Calculated properties

| Compound | Space group | Functional | Result |
|---|---|---|---|
| tetragonal Ba3GaTe4Br | #140 | PBEsol | unit cell volume 1236 Å³; number of formula units Z 4 |
| otavite (cadmium carbonate) | #167 | PET-MAD-S 1.6 (machine-learned potential) | unit cell volume (hexagonal axes) 344.7 Å³; number of atoms in the cell 30; volume per atom 11.49 Å³ |
| tetragonal RbAuO | #139 | optB88-vdW | unit cell volume (Z = 8) 568.7 Å³ |
| tetragonal PbHg2ZnTe4 | #115 | r2SCAN | unit cell volume (Z = 1) 290.8 Å³ |
| rhombohedral MnVO2 | #166 | r2SCAN+U | unit cell volume (hexagonal axes, 12 atoms) 126.0 Å³ |
| KCaCo2Cl8 | P-1 | r2SCAN+U+rVV10 | unit cell volume (12 atoms) 312.0 Å³ |
| cubic Sr3CaS4 | #221 | SG4 | unit cell volume (8 atoms) 205.6 Å³ |
| cubic lithium cobalt oxide (LiCoO2) | #227 | r2SCAN | unit cell volume (64 atoms) 506.2 Å³ |
| CsCuS | Cmcm | r2SCAN | unit cell volume (12 atoms) 445.5 Å³; volume per atom 37.13 Å³ |
| orthorhombic Nb3Al5 | #47 | PET-OMAD-S (machine-learned potential) | unit cell volume (Z = 1) 128.4 Å³; volume per atom 16.06 Å³ |
| B19 MoPt | - | PET-OMAD-S (machine-learned potential) | unit cell volume 59.44 Å³; number of formula units Z 2; volume per atom 14.86 Å³ |
| Nb6V3O11 | P-3m1 | r2SCAN+U | unit cell volume (Z = 1) 247.2 Å³ |
| orthorhombic KNbB2O6 | #31 | r2SCAN | unit cell volume 271.0 Å³; number of formula units Z 2 |
| B2 CdAg | - | PBE | unit cell volume 38.81 Å³; number of formula units Z 1 |
| tetragonal ZrPd5Ga | #123 | MACE-MPA-0 (machine-learned potential) | unit cell volume 116.1 Å³; number of atoms in the cell 7 |
| rhombohedral Fe3Co2O5 | #166 | PBEsol | unit cell volume (hexagonal axes) 281.8 Å³; number of formula units Z 3 |
| tetragonal Ag3Au2Zn | #123 | BLYP | unit cell volume (Z = 1) 115.1 Å³ |
| trigonal Cs4Co2Fe2O9 | #147 | r2SCAN | unit cell volume (17 atoms) 357.5 Å³; volume per atom 21.03 Å³ |
| cubic RhCoCdAl | #216 | LDA | unit cell volume 215.3 Å³; number of formula units Z 4; volume per atom 13.46 Å³ |
| TiSnS2Se2 | Imm2 | r2SCAN | unit cell volume 570.9 Å³; number of formula units Z 4; volume per atom 23.79 Å³ |
| rhombohedral Zr2CH | #166 | rVV10 | unit cell volume (hexagonal axes, 12 atoms) 155.9 Å³; volume per atom 13.00 Å³ |
| Ni3Si8 | P-3m1 | r2SCAN | unit cell volume 164.7 Å³; number of formula units Z 1 |
| tetragonal Zn2SnS4 | #82 | HSE06 | unit cell volume 318.2 Å³; number of formula units Z 2 |
| rhombohedral SrCuGe2 | #166 | MACE-MPA-0 (machine-learned potential) | unit cell volume (hexagonal axes, Z = 3) 258.3 Å³; volume per atom 21.52 Å³ |
| SiGe7 | P-43m | PBE | unit cell volume 188.2 Å³; number of formula units Z 1 |
| tetragonal Sr2PtAuZn12 | #139 | r2SCAN+SOC | unit cell volume 611.9 Å³; number of formula units Z 2 |
| triclinic LiV2C21S4 | #1 | r2SCAN | unit cell volume 638.4 Å³; number of atoms in the cell 56; volume per atom 11.40 Å³ |
| tetragonal WNi3 | #123 | PET-OMat-S (machine-learned potential) | unit cell volume (4 atoms) 48.57 Å³ |
| rhombohedral tin diselenide (SnSe2) | #166 | r2SCAN+D3(BJ) | unit cell volume (hexagonal axes, 9 atoms) 240.5 Å³ |
| orthorhombic Zr4Ti2NbBi | #38 | r2SCAN | unit cell volume 339.5 Å³; number of formula units Z 2; volume per atom 21.22 Å³ |
| tetragonal CaCo2Sb2 | #139 | MACE-MPA-0 (machine-learned potential) | unit cell volume (10 atoms) 197.8 Å³ |
| rhombohedral Ge2RuNbO6 | #146 | vdW-DF2 | unit cell volume (hexagonal axes) 474.4 Å³; number of formula units Z 3 |